At the HSE06+D3 level, ZnInAsTe [R3m] shows a computed direct band gap of 1.15 eV, a computed Eg^SOC of 0.94 eV, a D_calc of 5.78 g/cc and an energy above the convex hull of competing phases of 15 meV atom⁻¹.
According to r2SCAN, the (0001) surface of Hf5Ge3C [P63/mcm] has a surface energy σ of 2.13 J m-2.
According to r2SCAN, MgSi [P21/m] has a shortest Si–Si bond length of 2.38 Å and a Mg–Si nearest-neighbor distance of 2.69 Å.
According to LDA, Ga3SbAs2 [I-4m2] (remark: without LO-TO splitting) has a highest-frequency Γ mode without LO–TO splitting of 260 1/cm.
At the HSE06 level, the Al_Si–Si_C complex in 4H-silicon carbide (remark: Al_Si–Si_C(+4) may not be converged) shows a metastable (3+/4+) CTL above the VBM of 0.54 eV and a metastable (3+/4+) CTL below the CBM of 2.60 eV.
According to r2SCAN, Y4Pt3Cu [Pmm2] has an energy width ΔE of the hyperbolic window of 0.00 eV and an avg. Im ε_inter for λ from 800 to 2500 nm of 33.
According to HSE06, metaarsenic acid [P2_1/c] has a computed direct band gap of 5.85 eV.
At the WC level, NiAgPd2In2 [P3m1] shows a V/N of 16.1 Å³/atom.
According to r2SCAN+rVV10, Tc(0001)/ZnF2(101) (remark: this method failed a lab check: work of separation) has a work of separation of 1.15 J m-2.
According to r2SCAN+rVV10, C16H15N2O3P [P-1] has a C 2p orbital occupancy per atom of 2.9, an occupied C 2p band center relative to the valence band maximum of -4.48 eV, a H 1s orbital occupancy per atom of 0.7, an occupied H 1s band center relative to the valence band maximum of -5.70 eV, a P 3p orbital occupancy per atom of 1.3 and an occupied P 3p band center relative to the valence band maximum of -5.00 eV.
According to r2SCAN+rVV10 with HSE06 band edges, the point defect Br_i in CuHgSeBr [Pmma] has an unpaired-spin count for q = +1 of 0.00, an unpaired-spin count for q = 0 of 1 and an unpaired-spin count for q = -1 of 0.00.
According to r2SCAN, Pb2CdSnTe4 [R-3m] has a ΔHf of -0.42 eV/atom.
At the r2SCAN+U level, TlSn2MoF8 [P-1] shows an energy above the hull (EAH) of 27 meV atom⁻¹, a D_calc of 5.60 g/cc and a formation energy with SOC of -2.428 eV/atom.
At the r2SCAN level, wurtzite ZnS [P63mc] (+6.75% shear strain between [1-100] and [0001]) shows a softest optical mode frequency at q = 0 (negative if unstable) of 71.81 1/cm.
At the r2SCAN level, Sc4BiSb2As [P2/m] shows an elastic constant C44 of 56.0 GPa, an elastic constant C55 of 55.9 GPa, an elastic constant C66 of 43.4 GPa, an elastic constant C15 of -16.8 GPa, an elastic constant C25 of 16.8 GPa and an elastic constant C35 of 0.4 GPa.
At the r2SCAN+rVV10 level, KSb3S5 [P2_1/c] (remark: without LO-TO splitting) shows a highest-frequency Γ mode without LO–TO splitting of 347 1/cm.